| compound | symmetry | system | theory | total magnetic moment per atom [μ_B/atom] |
|---|---|---|---|---|
| Co₂PtNi₃Al₆ | - | thin film exposing the (100) face, ~12 Å slab cut parallel to {102} of the tetragonal parent structure, with Ru occupying the outermost Co sites | DFT-HSE06 | 0.15 |
| TlNbB2O6 | Pna21 | - | DFT-r2SCAN | 0.00 |
| BaCoNb₂O₈ | #2 | - | r2SCAN+U | 0.00 |
| Ti₂AlC MAX phase | #194 | - | OFR2 | 0.00 |